{"formula": "monoclinic SbP3O9", "sg": "#9", "xc": "r2SCAN", "closest P–O contact distance [Å]": 1.47, "closest Sb–O contact distance [Å]": 2.05}
{"formula": "cubic OsTe2", "sg": "#205", "xc": "r2SCAN", "average Os vibrational frequency ωav [1/cm]": 148, "average Te vibrational frequency ωav [1/cm]": 163}
{"formula": "Al7Te10", "sg": "R32", "xc": "r²SCAN and r²SCAN+rVV10", "static dielectric constant κ": 9.4}
{"formula": "hexagonal Al3Zr5N", "sg": "#193", "xc": "LDA", "net magnetic moment μ [μ_B/atom]": 0.00}
{"formula": "tetragonal Ni4Rh", "sg": "#139", "xc": "SevenNet-l3i5 (machine-learned potential)", "formation energy [eV atom⁻¹]": 0.05}
{"formula": "hexagonal CaSrNI", "sg": "#186", "xc": "G0W0+BSE", "lowest direct exciton binding energy [eV]": 0.550, "optical gap (lowest bright exciton) [eV]": 3.088, "refractive index at 589 nm including excitonic effects": 2.432}
{"formula": "rhombohedral Ga4Li3AsTe6", "sg": "#146", "xc": "derived from HSE06, and from the study of doping limits (r²SCAN, against HSE06's band edges)", "doping-limit window width [eV]": 0.96}
{"formula": "orthorhombic Zn5Sc6Ge", "sg": "#65", "xc": "r2SCAN", "mean imaginary dielectric constant ε₂ due to interband transitions at wavelengths of 800 to 2500 nm": 16}